Calculated properties

r²SCAN+SOC gives CsFe2Bi2 (#139) (remark: another spin order may be lower) a net moment of 5.12 μB/formula unit.
DFT (PBE) gives Ti2Ga (#194) a net moment of 0.00 μB/formula unit.
DFT (r2SCAN) gives PtGa4 (P4/mmm) a net moment of 0.00 μB/formula unit.
DFT (LDA) predicts that ReCoGe (#189) has a net moment of 0.00 μB/formula unit.
r²SCAN+rVV10 gives NaBiW2O8 (I-4) a net moment of 0.00 μB/formula unit.
DFT (r2SCAN) gives Fe2NiPd (#65) (remark: another spin order may be lower) a net moment of 7.05 μB/formula unit.
DFT (PBE) gives CaIn2As2 (P63/mmc) a net moment of 0.00 μB/formula unit.
r²SCAN+U predicts that PbMnPuO5 (#2) has a net moment of 7.00 μB/formula unit.
HSE06+D3 gives InGaS3 (#36) a net moment of 0.00 μB/formula unit.
r²SCAN+rVV10 predicts that SnGeS4 (#121) has a net moment of 0.00 μB/formula unit.
DFT (r2SCAN) gives CaTa3O6 (#71) a net moment of 0.00 μB/formula unit.
DFT (r2SCAN) predicts that Zr5Pd5Cu2Au8 (#13) has a net moment of 0.00 μB/formula unit.
DFT (PBEsol) predicts that V3PtSi4 (#6) (remark: another spin order may be lower) has a net moment of 0.75 μB/formula unit.
r²SCAN+rVV10 gives double perovskite cesium sodium bismuth chloride a net moment of 0.00 μB/formula unit.
DFT (r2SCAN) predicts that Hf3Zr2N6 (#12) has a net moment of 0.00 μB/formula unit.
DFT (r2SCAN) predicts that cubic Y2O3 (Ia-3) has a net moment of 0.00 μB/formula unit.
DFT (r2SCAN) gives BaFe2Ge2 (#139) a net moment of 0.00 μB/formula unit.
DFT (r2SCAN) gives Zn19Sn(CN2)20 (P1) a net moment of 0.00 μB/formula unit.
r²SCAN+rVV10 gives LGSe (#122) a net moment of 0.00 μB/formula unit.
DFT (r2SCAN) predicts that YCuSe2 (#156) has a net moment of 0.00 μB/formula unit.
WC gives CoPt (Pm-3m) (remark: another spin order may be lower) a net moment of 2.33 μB/formula unit.
DFT (r2SCAN) gives Li4Ga3H12(BH4) (#25) a net moment of 0.00 μB/formula unit.
PBEsol+SOC predicts that AgScMnCl6 (P312) (remark: another spin order may be lower) has a net moment of 5.00 μB/formula unit.
DFT (PBE) gives Tb3Nb2B10 (#191) (remark: 4f moments left out) a net moment of 0.00 μB/formula unit.